PtRhTe4 (P2/m) / r²SCAN+rVV10 / ΔEf -0.5 eV per atom
Ta2VC2 (#12) / r2SCAN / ΔEf -0.6 eV per atom
CsSb(PO4)2 (#147) / r2SCAN / ΔEf -2.2 eV per atom
W2Mo2GeSi7 (P4mm) / HSE06 / ΔEf -0.4 eV per atom
LaAgTeSe (#166) / r²SCAN+rVV10 / ΔEf -1.4 eV per atom
Hf2AlC (R-3m) / HSE06 / ΔEf -0.8 eV per atom
CdHgZn4S6 (P3m1) / HSE06 (remark: doubtful: it includes the strain energy of another functional's geometry) / ΔEf -0.8 eV per atom
Fr4BiAsN4 (#42) / HSE06 (remark: doubtful: it includes the strain energy of another functional's geometry) / ΔEf 0.1 eV per atom
Li2LaNpO2Se2 (#99) / r2SCAN / ΔEf -2.6 eV per atom
TiCu2Al (#123) / SevenNet-l3i5 (machine-learned potential) / ΔEf -0.2 eV per atom
NaTlPuCl6 (#163) / r²SCAN+U / ΔEf -1.9 eV per atom
L21 Ru2HfSn / r2SCAN / ΔEf -0.7 eV per atom
Fe3P (#82) / BLYP / ΔEf -0.2 eV per atom [measured: formation enthalpy -40 kcal/mol, or -0.434 eV/atom (298 K)]
AlIrF6 (#148) / vdW-DF-C09 / ΔEf -2.4 eV per atom
TiSiO4 (#216) / r2SCAN / ΔEf -3.1 eV per atom
SrCa5Te6 (C2/m) / HSE06 / ΔEf -1.9 eV per atom
Nb2PdPt6 (#12) / r2SCAN / ΔEf -0.6 eV per atom
K4Tl8La4SeS11 (#6) / r²SCAN+rVV10 / ΔEf -1.4 eV per atom
HfSnO (#156) / HSE06 (remark: doubtful: it includes the strain energy of another functional's geometry) / ΔEf -1.5 eV per atom
Rb2PuO2F4 (C2/m) / r2SCAN / ΔEf -3.1 eV per atom
CoReS4 (#65) / PBEsol / ΔEf -0.3 eV per atom
Sc2NiAs (#11) / PBEsol / ΔEf -0.9 eV per atom
W8Al3C (#89) / HSE06 / ΔEf 0.3 eV per atom
MgPd4GaAl2 (#166) / r2SCAN / ΔEf -0.8 eV per atom